DFT results

ordered SiTe0.5S1.5(011) surface in No. 17
functional: r2SCAN+rVV10
E_surf: 0.6 J m⁻²

Ca4Al6O12Te in I-43m, holes
functional: r2SCAN + SOC
remark: The holes are so heavy that they may hop rather than move in bands, which the calculation assumes
Seebeck coefficient α for a doping density of 1e+18/cm³ at 900 K: 791 uV/K
Seebeck coefficient α for a doping density of 1e+19/cm³ at 900 K: 592 uV/K
Seebeck coefficient α for a doping density of 1e+20/cm³ at 900 K: 393 uV/K
Seebeck coefficient α for a doping density of 1e+21/cm³ at 900 K: 187 uV/K

Ga8Se3S5 in Cm
functional: LDA
remark: doubtful: it includes the strain energy of another functional's geometry
alloy formation enthalpy from the P63/mmc parent compounds GaSe and GaS: 6.915 meV atom⁻¹

MgHfAu6 in No. 12
functional: r2SCAN
ε_2^inter(3 eV): 13
ε_2^inter(5 eV): 7.3

MoAl in Cm, on the lattice of VAl
functional: PBEsol
near-Fermi-level density of states (DOS, window half-width ≈ 0.2 eV): 0.689 states/eV per atom
orientationally averaged unscreened plasma frequency: 3.111 eV
bulk resistivity × MFP, directional mean: 15.29 10⁻¹⁶ Ω m²

Ti6WIn in No. 166
functional: r2SCAN
electron occupation of the 3d subshell per titanium atom: 2.9
barycentre of the filled part of the Ti 3d band referenced to the Fermi energy: -1.23 eV
electron occupation of the 5d subshell per tungsten atom: 5.2
barycentre of the filled part of the W 5d band referenced to the Fermi energy: -1.54 eV
electron occupation of the 5s subshell per indium atom: 1.2
barycentre of the filled part of the In 5s band referenced to the Fermi energy: -6.25 eV

Nb14MoIr in No. 123
functional: r2SCAN
⟨V_Bader⟩(Nb): 16.9 Å³
⟨V_Bader⟩(Mo): 19.2 Å³
⟨V_Bader⟩(Ir): 23.3 Å³

Pd3Hg in No. 139
functional: r2SCAN
ε_2^inter(0.5 eV): 61
ε_2^inter(0.75 eV): 37
ε_2^inter(1 eV): 38
ε_2^inter(1.25 eV): 35
ε_2^inter(1.5 eV): 28
ε_2^inter(2 eV): 17

La2O2Se in No. 164, Se-on-O antisite (Se(O)), under the most favorable growth conditions for the defect
functional: r2SCAN with HSE06 band edges
defect formation energy at the valence band maximum (q = +1): 1.36 eV
defect formation energy at the valence band maximum (q = 0): 1.86 eV
defect formation energy at the valence band maximum (q = -1): 4.91 eV

Ba2MgIn2P4 in C2/m
functional: r2SCAN+rVV10
energy above the convex hull: 71 meV atom⁻¹
crystal binding energy relative to isolated atoms: 3.70 eV/atom
volumetric mass density: 4.71 g/cm^3

cubic BAs in No. 216, C–Si defect pair (C(As)–Si(B))
functional: r2SCAN
minimum energy found with respect to the nearest pair for charge 0 and defect–defect distance 3.97 Å: 1.20 eV

Ta2Co3Si(20-21) surface in No. 194
functional: r2SCAN
E_surf: 2.9 J m⁻²

Ba2LaInS5 in No. 36, 300 K
functional: r2SCAN+rVV10
median mean free path of heat-carrying phonons: 8.9 nm
median phonon group velocity (heat-carrying modes): 1.7 km/s
median lifetime of heat-carrying phonons: 5.9 ps

YRh4ZnIn2 in P4/mmm, (001) surface, ending in half a plane of ZnIn over 2 Rh
functional: r2SCAN
mean of the two principal surface stresses (tension positive): 1.3 N/m

Cs3TlMo2O8 in No. 164
functional: r2SCAN
conduction-band effective mass parallel to the ab plane: 2.9 mₑ
m_e* along c: 6.8 mₑ

CrRuIrGa in No. 160, uniaxial strain ε = +1% along [1-100]
functional: r2SCAN
volume: 14 Å³/atom

Y3Pd4Si4 in No. 71
functional: r2SCAN
zz component of the Pd electric-field-gradient tensor in its principal axis system: -4.84 ×10²¹ V/m²
palladium electric field gradient (EFG) asymmetry parameter: 0.14
size of the Pd NMR quadrupolar coupling C_Q: 77.3 MHz
highest Pd NQR frequency: 23.1 MHz

PdSbTe4 in No. 10
functional: r2SCAN+rVV10
C44: 26.7 GPa
C55: 27.2 GPa
C66: 13.9 GPa
C15: 4.7 GPa
C25: -16.2 GPa
C35: 14.9 GPa

Zr6CoPt2 in No. 38
functional: r2SCAN
plasma frequency: 2.60 eV
RMS Fermi velocity: 2.35 ×10⁵ m/s
figure of merit ρ_0λ: 19.1 ×10⁻¹⁶ Ω m²
ħω_p,min: 1.80 eV
max. plasma freq.: 3.68 eV
ρ × λ (best axis): 10.4 ×10⁻¹⁶ Ω m²

Y4TaN5 in No. 79
functional: Eliashberg theory (on r2SCAN's linear response, with PBEsol's spin-orbit correction)
ξ_0 (clean limit, r2SCAN + any SOC correction): 248 nm
λ⟨ω²⟩ (r2SCAN, with any SOC correction): 828 meV²
ω_ln: 29.9 meV

RbCo(SeO4)2 in No. 2
functional: r2SCAN+U
energy above the convex hull: 13 meV atom⁻¹
volumetric mass density: 3.89 g/cm^3

NbAs in No. 109
functional: r2SCAN + SOC
remark: The undoped crystal's own electrons and holes change the coefficient by 10 μV/K or more up to 10²⁰ per cm³ at 300 K, up to 10²⁰ at 600 K and up to 10²¹ at 900 K, and the second set's often at heavier doping and lower temperature too. Those values, of which some even have their sign reversed, hang on the overlap, and on giving electrons and holes the same relaxation time. r2SCAN can close a real gap. HSE06 gives these bands no gap
ratio of a-axis electrical conductivity to relaxation time at 300 K without doping: 25 ×10¹⁸ per Ω m s
ratio of a-axis electrical conductivity to relaxation time at 600 K without doping: 46 ×10¹⁸ per Ω m s
ratio of a-axis electrical conductivity to relaxation time at 900 K without doping: 68 ×10¹⁸ per Ω m s
undoped conductivity σ along lattice vector c divided by scattering time τ at 300 K: 6.4 ×10¹⁸ per Ω m s
undoped conductivity σ along lattice vector c divided by scattering time τ at 600 K: 14 ×10¹⁸ per Ω m s
undoped conductivity σ along lattice vector c divided by scattering time τ at 900 K: 22 ×10¹⁸ per Ω m s

K4CaU3S12 in No. 229
functional: r2SCAN + SOC
valence-band split-off energy: 0.047 eV
hole-band spin splitting: 0.00 meV
spin-splitting coefficient α_VB: 0.00 eV Å
conduction-band spin splitting: 0.00 meV
linear spin-splitting coefficient of the conduction band: 0.00 eV Å

Pr2MgPtO6 in No. 14
functional: r2SCAN
electron occupation of the 5d subshell per praseodymium atom: 1.2
DOS-weighted average of E − E_VBM over occupied Pr 5d states: -3.45 eV
electron occupation of the 5d subshell per platinum atom: 7.6
DOS-weighted average of E − E_VBM over occupied Pt 5d states: -3.76 eV
electron occupation of the 2p subshell per oxygen atom: 5.0
DOS-weighted average of E − E_VBM over occupied O 2p states: -3.04 eV

Sc3Ni2Si4 in No. 62
functional: r2SCAN
modulus of rigidity: 79.0 GPa
Young's modulus E: 197 GPa
Poisson ratio: 0.25
volumetric mass density: 4.40 g/cm^3
bulk modulus of elasticity: 128 GPa
universal anisotropy: 0.16

gamma′-TaCo3
functional: r2SCAN
abs(m_spin) on Ta (SOC): 0.28 μB
abs(m_spin) on Co (SOC): 0.84 μB
total spin magnetization with SOC: 1.83 μB per formula unit

V2MnIr in F-43m
functional: r2SCAN
d ln M/d ln V: 1.11
bulk modulus of elasticity: 195 GPa

Rh2ZrSn in I4/mmm
functional: r2SCAN
electronic density of states at the Fermi level N(E_F): 0.33 per eV per atom

NiMn2(PO4)3 in No. 5
functional: r2SCAN+U
valence-band separation E_v1 − E_v2 within the VBM spin channel: 0.73 eV

BaCuGe in No. 187
functional: r2SCAN
volume: 26 Å³/atom

LaYTe2 in No. 160
functional: r2SCAN+rVV10
spectral width of the hyperbolic regime: 0.00 eV
average interband ε₂ between 800 and 2500 nm: 31

Rb3AsTeSeS2 in No. 62, start: r²SCAN
functional: G0W0@r2SCAN
lowest direct r2SCAN+G0W0 bandgap: 3.62 eV
offset of the smallest direct gap above the band gap in G0W0 starting from r2SCAN: 0.02 eV